Calculated properties

1. Co2LaSb2 (space group P4/nmm): r²SCAN + SOC total spin magnetisation (μ₀M_spin) 0.10 T
2. Sr6ScCrB6O18 (space group R-3): r²SCAN + SOC total spin magnetisation (μ₀M_spin) 0.09 T
3. CoFe14Si (space group Cmmm): r²SCAN + SOC total spin magnetisation (μ₀M_spin) 2.40 T
4. NbCrScO6 (space group P-31c): r²SCAN + SOC total spin magnetisation (μ₀M_spin) 0.23 T
5. Fe9Mo2Hf (space group R-3m): r²SCAN + SOC total spin magnetisation (μ₀M_spin) 1.53 T
6. Pt2RuCr (space group P4/mmm): r²SCAN + SOC total spin magnetisation (μ₀M_spin) 0.33 T
7. IrCo3Hf2 (space group R-3m): r²SCAN + SOC total spin magnetisation (μ₀M_spin) 0.54 T
8. Pd9NiFe2 (space group P4/mmm): r²SCAN + SOC total spin magnetisation (μ₀M_spin) 0.74 T
9. Cu2Pd8Ni (space group C2/m): r²SCAN + SOC total spin magnetisation (μ₀M_spin) 0.24 T
10. Ni3Fe (space group P4/mmm): r²SCAN + SOC total spin magnetisation (μ₀M_spin) 1.37 T [expt.: Ni3Fe (phase not stated): saturation magnetisation 1.22 T]
11. PtPd3 (space group Cmmm): r²SCAN + SOC total spin magnetisation (μ₀M_spin) 0.35 T
12. Fe3Pd2Pt (space group Cmmm): r²SCAN + SOC total spin magnetisation (μ₀M_spin) 1.49 T
13. Sc2MnPd (space group P4/mmm): r²SCAN + SOC total spin magnetisation (μ₀M_spin) 0.53 T
14. Co4Y (space group I4/mmm): r²SCAN + SOC total spin magnetisation (μ₀M_spin) 1.05 T
15. CrPtGeO6 (space group P4_2nm): r²SCAN + SOC total spin magnetisation (μ₀M_spin) 0.26 T
16. Pt6NiFe5 (space group Cmmm): r²SCAN + SOC total spin magnetisation (μ₀M_spin) 1.38 T